First-principles data

1. gold gallium silicide Au$_3$GaSi (Cmcm): r²SCAN volume-normalised absorption cross-section of a small spherical particle in water over 400–700 nm 22 μm²/μm³, volume-normalised absorption cross-section of a small spherical particle in water over 700–1350 nm 6.6 μm²/μm³
2. Sr$_2$GeSe$_4$ (P2$_1$): r2SCAN and r2SCAN+rVV10 total (electronic + ionic) dielectric constant 11.3
3. potassium mercury vanadium bromide KHg$_2$VBr$_8$ (P$\bar{1}$): r2SCAN+rVV10 cell volume per atom 30.6 Å3/atom
4. RbAuO (I4/mmm): r²SCAN elastic stiffness C11 56.6 GPa, elastic stiffness C12 24.3 GPa, elastic stiffness C13 14.7 GPa, elastic stiffness C33 56.7 GPa, elastic stiffness C44 7.4 GPa, elastic stiffness C66 18.0 GPa